Calculated properties

Within DFT (PBEsol), the (11-20) surface of InGaO2 [R-3m] (9.0 Å film) is found to have a work function Φ of 4.38 eV.
Within r2SCAN meta-GGA, a Ba2TaAs3(100) slab [#63] (slab thickness = 6.4 Å) is found to have a work function Φ of 2.17 eV.
a LiY2GaO(211) slab [#123] was studied in r2SCAN meta-GGA, where its work function Φ equals 2.93 eV.
a Cu2HfGa(10-13) slab [#194] was studied in DFT (PBEsol), where its work function Φ equals 4.33 eV.